Compound	Space group	Theory	Remark	Result
Al2 Ge4 La3	C2/m	DFT (r2SCAN)	metallic, and in good metals electrons carry most of the heat	Pugh's ratio B/G 2.34; compressional wave velocity 4.25 km/s; shear sound velocity 2.22 km/s; Debye velocity 2.48 km/s; T_D 257 K; κ_L,min 0.58 W/(m K)
Ag5 La5 Zn2	C2/m	DFT (r2SCAN)	-	bare plasma frequency ω_pl 2.47 eV; RMS Fermi velocity 2.68 ×10⁵ m/s; electrical resistivity times electron MFP 23.7 ×10⁻¹⁶ Ω m²; ħω_p,min 1.90 eV; maximum plasma frequency 3.05 eV; resistivity–mean free path product along the best axis 17.2 ×10⁻¹⁶ Ω m²
Ir2 Nb1 Pt1	P4/mmm	RPA@r2SCAN	-	mixing enthalpy with respect to Pm-3m NbIr3 and Pm-3m NbPt3 0.983 meV atom⁻¹
As1 In1 Pd6	P4/mmm	DFT (r2SCAN)	-	avg. Im ε_inter for λ from 800 to 2500 nm 49